First-principles data

| Crystal | Space group | Case | Functional | Remark | Seebeck coefficient S at T = 300 K and doping concentration 1e+18 cm⁻³ [μV/K] | Seebeck coefficient S at T = 300 K and doping concentration 1e+19 cm⁻³ [μV/K] | Seebeck coefficient S at T = 300 K and doping concentration 1e+20 cm⁻³ [μV/K] | Seebeck coefficient S at T = 300 K and doping concentration 1e+21 cm⁻³ [μV/K] |
|---|---|---|---|---|---|---|---|---|
| beta-magnesium silver antimonide | - | free carriers (electrons) | r2SCAN with spin–orbit coupling | The undoped crystal's own electrons and holes change the coefficient by 10 μV/K or more up to 10²¹ per cm³ at 300 K, up to 10²¹ at 600 K and up to 10²¹ at 900 K, and the second set's often at heavier doping and lower temperature too. Those values, of which some even have their sign reversed, hang on the overlap, and on giving electrons and holes the same relaxation time. r2SCAN can close a real gap. HSE06 gives these bands no gap | 7 | 7 | 7 | -9 |
| Al4 As4 Cd1 Se1 | R3m | free carriers (electrons) | r2SCAN with spin–orbit coupling | - | -475 | -280 | -113 | -24 |
| As2 Ca2 Sr1 | P-3m1 | free carriers (electrons) | r2SCAN with spin–orbit coupling | - | -559 | -362 | -178 | -64 |
| Cu2 Mg1 Sn1 Te4 | I-4 | holes | r2SCAN with spin–orbit coupling | The undoped crystal's own electrons and holes change the coefficient by 10 μV/K or more up to 10¹⁹ per cm³ at 300 K, up to 10²⁰ at 600 K and up to 10²⁰ at 900 K, and the second set's often at heavier doping and lower temperature too. Those values, of which some even have their sign reversed, hang on the gap, and on giving electrons and holes the same relaxation time. r2SCAN usually makes a gap too narrow. HSE06 gives these bands a gap of 0.54 eV | -22 | 212 | 102 | 37 |